Ba3P14 (P21/c) by strained cells' stresses (r2SCAN) → longitudinal elastic constant supplied to AMSET 41 GPa
hexagonal Sr3AsP2 (P-62m, no. 189) by strained cells' stresses (r2SCAN) → longitudinal elastic constant supplied to AMSET 82 GPa
orthorhombic Ca3CdO4 (Pmmn, no. 59) by strained cells' stresses (r2SCAN) → longitudinal elastic constant supplied to AMSET 142 GPa
cubic Tl3NbSe4 (I-43m, no. 217) by strained cells' stresses (r2SCAN+rVV10) → longitudinal elastic constant supplied to AMSET 36 GPa
orthorhombic Cu4MgNb2Te8 (C222, no. 21), temperature: 600, bands: hse06, carriers: holes, doping: 19 by strained cells' stresses (r2SCAN) → longitudinal elastic constant supplied to AMSET 36 GPa
orthorhombic Mg2HgS3 (Fdd2, no. 43) by strained cells' stresses (r2SCAN+rVV10) → longitudinal elastic constant supplied to AMSET 85 GPa
tetragonal Na2MgSi (P4/nmm, no. 129) by strained cells' stresses (r2SCAN+rVV10) → longitudinal elastic constant supplied to AMSET 66 GPa